cubic perovskite BaMoO3 (Pm-3m, No. 221) by SCAN -> calculated bandgap energy 0.0 eV
LiSr2Pt4Si3 (P-4m2) by r²SCAN -> width of the hyperbolic frequency range 0.00 eV, average interband contribution to Im(ε) in the 800–2500 nm range 35
cobalt aluminum silicide CoAl2Si2 (C2/m, No. 12) by PBEsol+DMFT at 600 K with a fixed double counting, paramagnetic -> Eg (DMFT, paramagnetic) 0.0 eV, ratio of the DMFT effective mass to the band mass 1.09, DMFT electronic specific heat coefficient per formula unit 3.7 mJ/(mol K²), largest instantaneous local magnetic moment along one axis from DMFT 1.30 μ_B, maximum persistent local magnetic moment along one axis in the paramagnetic state (DMFT) 0.06 μ_B
Cd3 S2 Te1 (Fdd2, No. 43), Te self-interstitial, in the growth environment that most promotes this defect by r2SCAN+rVV10 with HSE06 band edges -> formation energy E_f of the defect with charge +2 for a Fermi level at the top of the valence band 1.09 eV, formation energy E_f of the defect with charge +1 for a Fermi level at the top of the valence band 1.34 eV
vanadium nitride V8N (P4_2/mnm, No. 136), (221) surface by r²SCAN -> surface energy γ 2.8 J/m^2
tetragonal WSi2(110)/cubic MgPd(111) interface by r2SCAN+rVV10 -> work per unit area to separate the interface into two free surfaces 3.37 J/m^2, smallest cross-interface atomic separation 2.39 Å, work function of WSi2 minus that of MgPd -0.15 eV
CsCl-type LaIn (Pm-3m, No. 221) by HSE06 -> atomic volume 31 Å³/atom
Al5 As1 Sb4 (Imm2, No. 44) by r²SCAN -> min. optical phonon freq. at Γ (imag. as negative) 58.89 1/cm, average lattice thermal conductivity at 300 K 36.72 W/mK, average lattice thermal conductivity of the isotopically pure crystal at 300 K 37.80 W/mK